crystal	functional	remark	Seebeck coefficient S at 300 K [μV K⁻¹]
amorphous Zr-N-Ir (40 at.% N and 10 at.% Ir, balance Zr)	r2SCAN	a learned potential made the glass; not converged	-0.9
W0.68Al0.14B0.12Zr0.06 glass	r2SCAN	a learned potential made the glass; not converged	0.1
amorphous Ni52Si29Nb19	r2SCAN	a learned potential made the glass; not converged	-0.7